Computed values

With HSEsol, we obtain for CsBaBr3 [#12] a volume of the unit cell (20 atoms) of 821.6 Å³.
Calculations on MnGaAl [P42/mmc] with DFT (PBEsol) yield a unit-cell volume (Z = 2) of 93.37 Å³ and a volume per atom of 15.56 Å³.
With DFT (PBE), we obtain for Sn3HfO8 [#65] a conventional cell volume of 303.8 Å³ and a number of atoms in the cell of 24.
Calculations on Ru4Zn3NiP4 [P-43m] with DFT (r2SCAN) yield a volume of the unit cell of 166.8 Å³, a number of formula units Z of 1 and a volume per atom of 13.90 Å³.
Calculations on ZrTiSi4 [Pmmn] with PET-MAD-S 1.6 (machine-learned potential) yield a volume of the conventional unit cell of 185.3 Å³ and a number of formula units Z of 2.
Calculations on Au2CuSb [#123] with PET-MAD-S 1.6 (machine-learned potential) yield a unit cell volume (Z = 1) of 73.16 Å³.
Calculations on NiRh4Pt3 [#139] with DFT (r2SCAN) yield a unit cell volume of 224.8 Å³, a number of formula units Z of 2 and a volume per atom of 14.05 Å³.
Calculations on Zn3O4 [#227] with DFT (PBEsol) yield a volume of the conventional unit cell of 594.1 Å³ and a number of formula units Z of 8.
With DFT (PBEsol), we obtain for BeZn2SeTeS [#8] a unit cell volume (Z = 4) of 506.7 Å³.
Calculations on rock-salt YbSe [Fm-3m] with DFT (r2SCAN) yield a unit cell volume of 197.5 Å³ and a number of formula units Z of 4.
Calculations on TbMgGa [#189] with r2SCAN+rVV10 yield a unit cell volume of 200.6 Å³ and a number of atoms in the cell of 9.
Calculations on VCd7Si8As4P12 [#1] with hybrid DFT (HSE06) yield a volume of the conventional unit cell (Z = 1) of 694.4 Å³ and a volume per atom of 21.70 Å³.
With MACE-MPA-0 (machine-learned potential), we obtain for W2Ru5Ni [#38] a unit-cell volume of 224.9 Å³, a number of formula units Z of 2 and a volume per atom of 14.05 Å³.
With DFT (r2SCAN), we obtain for B2 ThSe a unit cell volume of 49.18 Å³, a number of atoms in the cell of 2 and a volume per atom of 24.59 Å³.
Calculations on MgCd4Se5 [R3m] with r2SCAN+rVV10 yield a unit cell volume (hexagonal axes) of 837.3 Å³ and a number of formula units Z of 3.
Calculations on PtAu3 [#12] with r2SCAN+SOC yield a volume of the conventional unit cell (Z = 2) of 134.2 Å³ and a volume per atom of 16.78 Å³.
With MACE-MPA-0 (machine-learned potential), we obtain for La5SnTe4 [#87] a unit cell volume of 689.3 Å³, a number of formula units Z of 2 and a volume per atom of 34.46 Å³.
With DFT (r2SCAN), we obtain for CaScSe2 [P4/mmm] a unit-cell volume (Z = 1) of 91.51 Å³.
Calculations on BaBiO2(IO3) [#36] with hybrid DFT (HSE06) yield a volume of the unit cell (Z = 4) of 618.9 Å³.
With DFT (PBEsol), we obtain for Tc [#225] a cell volume of 56.30 Å³ and a number of atoms in the cell of 4.
Calculations on Nb11W [#71] with DFT (r2SCAN) yield a volume of the unit cell (Z = 2) of 427.5 Å³ and a volume per atom of 17.81 Å³.
With hybrid DFT (HSE06), we obtain for ZrTiNi2Ge2 [#160] a volume of the unit cell (hexagonal axes) of 282.0 Å³ and a number of formula units Z of 3.
With DFT (PBEsol), we obtain for HfSiO4 [#109] a cell volume (24 atoms) of 244.4 Å³.
Calculations on 1T-TaS2 with vdW-DF-C09 yield a conventional cell volume (Z = 1) of 55.32 Å³.